Computed values

crystal & space group & theory & result \\
\hline
Co₂VNbSb₂ & P4̄m2, No. 115 & optB86b-vdW & volume of the conventional unit cell (Z = 1) 102.3 Å³ \\
In₂ScS₄ & R3̄m, No. 166 & rev-vdW-DF2 & volume of the conventional unit cell (hexagonal axes) 508.4 Å³; number of atoms in the cell 21 \\
SrNiRuGe2 & F222 & DFT (r2SCAN) & volume of the conventional unit cell (Z = 4) 371.0 Å³ \\
RuNiSi2 & P21 & PET-OMat-S (machine-learned potential) & volume of the conventional unit cell (8 atoms) 98.05 Å³ \\
HgCuPCl & C2/m, No. 12 & r2SCAN+rVV10 & volume of the conventional unit cell (16 atoms) 354.1 Å³ \\
Ca4PAsI2 & P2/m & DFT (PBEsol) & volume of the conventional unit cell 233.3 Å³; number of formula units Z 1; volume per atom 29.17 Å³ \\
PdNiZr₂ & Pmc2₁, No. 26 & DFT (PBEsol) & volume of the conventional unit cell (Z = 2) 139.1 Å³ \\
Cd₄STe₃ & P3m1, No. 156 & MS1 & volume of the conventional unit cell 261.3 Å³; number of atoms in the cell 8 \\
CoPd3 & Pm-3m & DFT (PBEsol) & volume of the conventional unit cell 54.91 Å³; number of formula units Z 1 \\
TiZr₂SiO₈ & Cmmm, No. 65 & rigid-ion Morse (force field) & volume of the conventional unit cell 265.1 Å³; number of atoms in the cell 24 \\
Fe₂MnSe₄ & I4̄2m, No. 121 & r2SCAN+rVV10 & volume of the conventional unit cell (Z = 2) 329.1 Å³ \\
Mg₂BaSi₂O₇ & C2/c, No. 15 & PET-MAD-S 1.6 (machine-learned potential) & volume of the conventional unit cell 1263 Å³; number of formula units Z 8 \\
NaCl-type LaSe & - & WC & volume of the conventional unit cell (Z = 4) 219.1 Å³ \\
IrCuF₆ & C2/c, No. 15 & r2SCAN+U & volume of the conventional unit cell 388.5 Å³; number of formula units Z 4 \\
Ga₄Cr₂Hf & I4/mmm, No. 139 & DFT (r2SCAN) & volume of the conventional unit cell (Z = 2) 218.0 Å³; volume per atom 15.57 Å³ \\
alpha-InCl & - & MACE-MPA-0 (a learned potential that was trained on PBE), at its own relaxed structure and not DFT's & volume of the conventional unit cell 2050 Å³; number of formula units Z 32; volume per atom 32.03 Å³ \\